DFT results

Task: estimate the r2SCAN+U result for Cu2AlCrO4 (P-3m1).
Answer: electron density of states mass 2.1 m_e, effective density of conduction states at 300 K 7.6e+19 per cm³, distance to the next conduction band of its spin 0.06 eV, hole mass 4.3 m_e, hole density of states mass 10 m_e and effective density of valence states at 300 K 8.2e+20 per cm³

Q: What does r²SCAN give for ZnSe₂O₅ (zinc diselenite) (No. 60)?
A: The energy above hull is 0.0 meV/atom, the cohesive energy is 3.61 eV/atom and the density is 4.69 g/cm³.

Task: estimate the r²SCAN result for Zn₁₆CuHf₂ (No. 160).
Answer: states at the Fermi level per eV per atom of its element (Hf 5d) 0.81, states at the Fermi level per eV per atom of its element (Cu 3d) 0.049 and states at the Fermi level per eV per atom of its element (Zn 3d) 0.006

Task: estimate the r²SCAN result for Ni₂₁Mg₂P₆ (No. 225).
Answer: interband ε2 (0.5 eV) 65, interband ε2 (0.75 eV) 58, interband ε2 (1 eV) 42, interband ε2 (1.25 eV) 37, interband ε2 (1.5 eV) 27 and interband ε2 (2 eV) 16

Task: estimate the r²SCAN result for CuRhMgY (No. 216).
Answer: permittivity at 633 nm (ε1) -6.1 and permittivity at 633 nm (ε2) 9.2

Q: What does r²SCAN give for V₂CsOS₂ (No. 123)?
A: The unscreened plasma energy of free electrons is 1.73 eV, the least unscreened plasma energy over polarisations is 0.01 eV, the lowest plasmon is 0.78 eV, the interband onset is 1.98 eV, the width of clear window above plasmon is 1.20 eV and the sunlight absorbed by an opaque piece is 78 %.

Task: estimate the HSE12s result for KBiZr2O6 (R3).
Answer: calculated band gap 5.13 eV

Q: What does r²SCAN give for CuAl2-type NiTa₂?
A: The elastic constant (C11) is 355 GPa, the elastic constant (C12) is 200 GPa, the elastic constant (C13) is 142 GPa, the elastic constant (C33) is 406 GPa, the elastic constant (C44) is 103 GPa and the elastic constant (C66) is 83.3 GPa.